{"formula": "K₄IBr₃", "sg": "Pm-3m", "xc": "r2SCAN+rVV10", "electron effective mass for density of states calculations [mₑ]": 0.37, "N_c at room temperature [per cm³]": 5.7e+18, "spacing of the two lowest CBs [eV]": 0.98, "hole mass [mₑ]": 2.7, "hole density-of-states effective mass [mₑ]": 4.8, "effective density of states in the valence band at room temperature [per cm³]": 2.7e+20}
{"formula": "AgCuAuI₄", "sg": "C2", "xc": "r²SCAN", "a-axis lattice constant [Å]": 8.776, "cell length b [Å]": 12.19, "lattice parameter c [Å]": 6.206, "density [g/cm3]": 6.195, "mean NN distance [Å]": 2.638, "average distance from Cu to its 4 nearest neighbors [Å]": 2.579}
{"formula": "PrFeSi", "sg": "P4/nmm", "xc": "r²SCAN", "average Pr Bader charge [e]": 1.25, "average Fe Bader charge [e]": -0.11, "average Si Bader charge [e]": -1.14}
{"formula": "BaW₂TeO₉", "sg": "P2₁", "xc": "r²SCAN", "remark": "signs depend on the cell's orientation", "piezoelectric constant e34 [C m⁻²]": 0.09, "piezoelectric constant e36 [C m⁻²]": 0.17}
{"formula": "ZrSn₂S₅Se", "sg": "P3m1", "case": "+0.8% biaxial strain in the (0001) plane", "xc": "r2SCAN+D3(BJ)", "lowest optical-branch frequency at the BZ center (negative for an imaginary mode) [cm^-1]": 21.56}
{"formula": "2H-barium nickel trioxide", "case": "-3% uniaxial strain along [0001]", "xc": "r²SCAN", "remark": "without LO-TO splitting", "ω_max(Γ) [cm^-1]": 677}
{"formula": "ZnSiAs₂(110)/ZnGeAs₂(110) heterointerface", "xc": "HSE06", "remark": "not checked against measurements", "E_v(ZnSiAs₂) - E_v(ZnGeAs₂) [eV]": -0.24, "E_c(ZnSiAs₂) - E_c(ZnGeAs₂) [eV]": 0.41}
{"formula": "amorphous La₀.₅₃Ti₀.₄₇Ox", "xc": "r2SCAN+rVV10", "remark": "a learned potential made the glass; this method failed its lab check; its conductivities tend to be low", "Allen-Feldman thermal conductivity at 600 K [W/m-K]": 0.917}
{"formula": "Ba₂CaAsO₆", "sg": "Fm-3m", "xc": "r²SCAN", "stiffness matrix element C11 [GPa]": 220, "stiffness matrix element C12 [GPa]": 72.4, "stiffness matrix element C44 [GPa]": 57.1}
{"formula": "LiCuFeO₄", "sg": "Imma", "xc": "r2SCAN+U", "volume per atom [Å3/atom]": 10.3}
{"formula": "BaNaAuF₆", "sg": "C2", "xc": "PBEsol", "E_form [eV per atom]": -2.30}
{"formula": "CdTcF6", "sg": "R-3", "xc": "r²SCAN", "magnetization [T]": 0.30}
{"formula": "CuNb₄S₈", "sg": "P6₃/mmc", "xc": "r²SCAN", "plasma energy [eV]": 1.78, "rms Fermi velocity ⟨v_F²⟩^(1/2) [×10⁵ m/s]": 1.96, "resistivity–mean free path product (ρλ) [×10⁻¹⁶ Ω m²]": 33.9, "ω_p,min [eV]": 1.15, "maximum plasma energy ħω_p [eV]": 2.02, "ρλ product along the best axis [×10⁻¹⁶ Ω m²]": 27.5}
{"formula": "NbAg₂", "sg": "P6/mmm", "xc": "MACE-MPA-0 (machine-learned potential)", "remark": "without LO-TO splitting", "ω_max(Γ) [cm^-1]": 171}
{"formula": "AgAlSiS4", "sg": "I-4", "case": "+0.5% biaxial strain in the (001) plane", "xc": "MACE-MPA-0 (machine-learned potential)", "total energy per atom referenced to zero strain [meV atom⁻¹]": 0.139, "mean in-plane stress (negative in compression) [GPa]": 0.201}
{"formula": "Pnma NiSi(001) on P41212 MgAs4(100)", "xc": "r2SCAN+rVV10", "remark": "this method failed a lab check: work of separation", "work of separation per unit area [J/m²]": 1.24}
{"formula": "K₂Fe₂O(BO₃)₂", "sg": "P321", "xc": "r2SCAN+U", "stiffness matrix element C11 [GPa]": 98.4, "stiffness matrix element C12 [GPa]": 41.9, "stiffness matrix element C13 [GPa]": 30.4, "stiffness matrix element C33 [GPa]": 54.2, "stiffness matrix element C44 [GPa]": 11.4, "stiffness matrix element C14 [GPa]": -2.5}
{"formula": "Ca₂PdGa₅", "sg": "Cmcm", "xc": "r²SCAN", "absorption cross section per unit volume of a small sphere in water from 400 to 700 nm [μm²/μm³]": 14, "absorption cross section per unit volume of a small sphere in water from 700 to 1350 nm [μm²/μm³]": 3.9}
{"formula": "ZrTiN₂", "sg": "P4/mmm", "case": "at 300 K", "xc": "r²SCAN", "100 × F_cubic/F_harmonic at classical thermal displacements": 12, "100 × τ_4ph⁻¹/τ_total⁻¹ for heat-carrying modes": 9, "percent of lattice heat conduction due to interband phonon tunneling": 1}
{"formula": "Zr₂Rh₃Si", "sg": "R-3m", "xc": "r²SCAN", "Re ε_r at 633 nm wavelength": -1.8, "imaginary part of the relative permittivity at 633 nm": 30}
{"formula": "C₁₂H₃₈CuO₁₄S₈", "sg": "P-1", "xc": "r2SCAN+rVV10", "energy above the convex hull [meV atom⁻¹]": 185, "cohesive energy of the solid [eV per atom]": 3.91, "density [g/cm3]": 1.73}
{"formula": "LiTl₃Zr₂S₆", "sg": "C2/m", "xc": "HSE06", "theoretical direct band gap [eV]": 1.99, "theoretical fundamental gap including spin–orbit effects [eV]": 1.39, "theoretical lowest direct bandgap including spin-orbit interaction [eV]": 1.82}
{"formula": "BeSnN₂", "sg": "Pna2₁", "xc": "r²SCAN", "dν/dP of the highest-wavenumber mode [cm-1/GPa]": 5.4, "γ_i of the highest-frequency mode": 1.22, "lowest mode Grüneisen parameter γ_i, excluding modes below 50 cm-1": -0.2, "bulk modulus (K) [GPa]": 169}
{"formula": "BaBeSiO₄", "sg": "Cm", "case": "hole transport", "xc": "HSE06 + spin-orbit coupling", "maximum PF/τ at room temperature [×10¹⁰ W/(m K² s)]": 18, "maximum PF/τ at 600 K [×10¹⁰ W/(m K² s)]": 36, "maximum PF/τ at 900 K [×10¹⁰ W/(m K² s)]": 46}
{"formula": "Ni₅Ir₄", "sg": "I4/mmm", "xc": "r²SCAN", "stiffness matrix element C11 [GPa]": 460, "stiffness matrix element C12 [GPa]": 108, "stiffness matrix element C13 [GPa]": 199, "stiffness matrix element C33 [GPa]": 433, "stiffness matrix element C44 [GPa]": 164, "stiffness matrix element C66 [GPa]": 79.3}
{"formula": "Cd₂SeTe", "sg": "R3m", "xc": "r²SCAN", "theoretical energy gap [eV]": 0.60}
{"formula": "V₂CH", "sg": "I4₁/amd", "xc": "r²SCAN", "theoretical energy gap [eV]": 0.00}
{"formula": "Zn₄SSe₃", "sg": "Pc", "xc": "r²SCAN", "theoretical energy gap [eV]": 2.05}
{"formula": "BaAsN", "sg": "C2/m", "xc": "r2SCAN+rVV10", "barium 5d density of states at the Fermi energy per eV per barium atom": 0.34, "arsenic 4s density of states at the Fermi energy per eV per arsenic atom": 0.048, "arsenic 4p density of states at the Fermi energy per eV per arsenic atom": 0.33, "nitrogen 2p density of states at the Fermi energy per eV per nitrogen atom": 0.66}
{"formula": "Bi2TeSe2", "sg": "R-3m", "case": "(01-18) surface", "xc": "r2SCAN+rVV10", "remark": "perhaps lowered by a distortion", "E_surf [J/m²]": 0.44}
{"formula": "Ti₃TaMo₈", "sg": "Immm", "xc": "r²SCAN", "Fermi-level density of states [per eV per atom]": 0.63}
{"formula": "Tl3SbBr6", "sg": "P42/m", "xc": "r2SCAN+rVV10", "E_form [eV per atom]": -0.85}